{"formula": "Ti3GeN2", "sg": "P63/mmc, No. 194", "xc": "r²SCAN", "r2SCAN Fermi-surface spread of the superconducting gap Δ_k, including any spin-orbit correction [%]": 54, "clean-limit λ_L (r2SCAN, SOC-corrected where applicable) [nm]": 67, "coherence length ξ of the defect-free superconductor from r2SCAN, with any correction for spin-orbit interaction [nm]": 108, "λ⟨ω²⟩ (r2SCAN, with any SOC correction) [meV²]": 857, "r2SCAN logarithmically averaged phonon energy ħω_log, with the spin-orbit coupling correction if any [meV]": 31.3, "pair-breaking current density in the absence of defects [MA/cm²]": 20.5}